At the PBEsol level, Pt$_3$Cu$_2$ZnH$_2$ (P4/mmm, #123) shows a unit-cell volume of 86.48 Å³ and a number of formula units Z of 1. According to r²SCAN, Ca$_2$IrInN (P4/mmm, #123) has a unit-cell volume of 99.65 Å³ and a number of atoms in the cell of 5. At the r²SCAN level, HfPdGeSi (Pmn2$_1$, #31) shows a unit-cell volume (Z = 2) of 138.7 Å³. According to PET-OMAD-S+D3(BJ) (machine-learned potential), ordered W$_{0.25}$Mo$_{0.75}$S$_2$ (P-6m2, #187) has a unit-cell volume (12 atoms) of 196.0 Å³. According to PBE, Mn5Pt4Sb4 (P-43m) has a unit-cell volume of 248.8 Å³, a number of atoms in the cell of 13 and a volume per atom of 19.14 Å³. At the r²SCAN level, Mn$_2$FeRh$_4$Sb (I4$_1$/amd, #141) shows a unit-cell volume of 468.8 Å³ and a number of atoms in the cell of 32. At the PBEsol level, W$_2$Si (Fddd, #70) shows a unit-cell volume (Z = 16) of 686.4 Å³ and a volume per atom of 14.30 Å³. At the LDA level, Pb2Ti4O9F2 (C2/m) shows a unit-cell volume (Z = 2) of 406.8 Å³ and a volume per atom of 11.97 Å³. According to r²SCAN+D4, monoclinic GeAs (C2/m, #12) has a unit-cell volume (Z = 12) of 579.6 Å³ and a volume per atom of 24.15 Å³. At the r²SCAN level, LiHf3N4 (Pm-3m) shows a unit-cell volume (Z = 1) of 88.32 Å³. At the HSE06 level, chalcopyrite LiAlTe$_2$ shows a unit-cell volume of 479.4 Å³, a number of formula units Z of 4 and a volume per atom of 29.96 Å³. According to PET-OMat-S (machine-learned potential), α2-Ti$_3$Ga has a unit-cell volume (8 atoms) of 130.9 Å³. At the PW91 level, MgTe (Fm-3m, #225) shows a unit-cell volume (8 atoms) of 216.9 Å³ and a volume per atom of 27.11 Å³. At the r²SCAN level, HfNb2WC3 (R3m) shows a unit-cell volume (hexagonal axes) of 261.7 Å³, a number of atoms in the cell of 21 and a volume per atom of 12.46 Å³. According to PBEsol, Cs4TiGeCl12 (R-3m) has a unit-cell volume (hexagonal axes, 54 atoms) of 1594 Å³ and a volume per atom of 29.51 Å³. According to PBEsol, ordered LaTe$_{0.5}$S$_{0.5}$ (R-3m, #166) has a unit-cell volume (hexagonal axes, 12 atoms) of 340.2 Å³. At the PBEsol level, InAlS$_3$ (R3c, #161) shows a unit-cell volume (hexagonal axes, Z = 6) of 577.4 Å³. According to MACE-MPA-0 (machine-learned potential), Ag$_3$Mg$_2$BiO$_6$ (C2/m, #12) has a unit-cell volume of 340.0 Å³ and a number of formula units Z of 2. According to r²SCAN, V$_2$NiH$_6$ (Cm, #8) has a unit-cell volume (Z = 2) of 115.9 Å³. According to PBEsol, zircon-type YVO$_4$ has a unit-cell volume of 315.2 Å³ and a number of atoms in the cell of 24. According to r²SCAN, NaAlVO$_4$ (I-4, #82) has a unit-cell volume of 202.1 Å³, a number of atoms in the cell of 14 and a volume per atom of 14.43 Å³. According to PBE, CdHgSTe (R3m, #160) has a unit-cell volume (hexagonal axes) of 377.8 Å³ and a number of formula units Z of 3. According to r²SCAN+rVV10+SOC, Ca$_2$CuZn$_6$ (P-3m1, #164) has a unit-cell volume (9 atoms) of 158.1 Å³. At the HSE06 level, LaTiSbO$_6$ (P312, #149) shows a unit-cell volume (9 atoms) of 121.9 Å³. At the r²SCAN level, Na$_2$VTeO$_6$ (P2$_1$/c, #14) shows a unit-cell volume of 213.6 Å³ and a number of formula units Z of 2. At the PET-OMat-S+D3(BJ) (machine-learned potential) level, InAlSb$_2$ (R3m, #160) shows a unit-cell volume (hexagonal axes) of 383.8 Å³, a number of formula units Z of 3 and a volume per atom of 31.98 Å³. At the r²SCAN level, LaRhAsO (P4/nmm, #129) shows a unit-cell volume of 146.2 Å³, a number of formula units Z of 2 and a volume per atom of 18.27 Å³. At the r²SCAN level, TaIrRhZn (Imm2, #44) shows a unit-cell volume (8 atoms) of 117.3 Å³. At the PBE level, MgS (P6$_3$mc, #186) shows a unit-cell volume (8 atoms) of 184.5 Å³. At the LDA level, LaGeAlTiO$_6$ (F-43m, #216) shows a unit-cell volume (Z = 4) of 429.1 Å³. At the PET-MAD-S 1.6 (machine-learned potential) level, WN (P63mc) shows a unit-cell volume (4 atoms) of 47.38 Å³. According to PW91, wurtzite AlSb has a unit-cell volume (Z = 2) of 119.9 Å³.